Computed values

DFT-PBEsol predicts that Al2 Ga1 N4 Y1 (P-42m) has a cell volume V (8 atoms) of 99.02 Å³.
PBE+D4 gives 3R-copper indium oxide a cell volume V (hexagonal axes) of 169.1 Å³ and a number of formula units Z of 3.
PBE+D3(BJ) gives WMo2S6 (Cm) a cell volume V of 311.0 Å³ and a number of formula units Z of 2.
MACE-MPA-0+D3(BJ) (machine-learned potential) predicts that aluminum monoselenide (AlSe) (R3m) has a cell volume V (hexagonal axes, 12 atoms) of 294.4 Å³.
MACE-MPA-0 (machine-learned potential) gives Br2 Cl4 Rb2 Ru1 (I4/mmm) a cell volume V of 563.1 Å³ and a number of atoms in the cell of 18.
DFT-r2SCAN predicts that MnCoIr2 (P4/mmm) has a cell volume V of 314.9 Å³, a number of atoms in the cell of 24 and a volume per atom of 13.12 Å³.
MACE-MPA-0 (machine-learned potential) predicts that Au2 Sc3 Zn1 (P4/mmm) has a cell volume V of 116.4 Å³ and a number of formula units Z of 1.
DFT-PBEsol gives Fe5 O8 (C2/m) a cell volume V of 245.1 Å³, a number of atoms in the cell of 26 and a volume per atom of 9.425 Å³.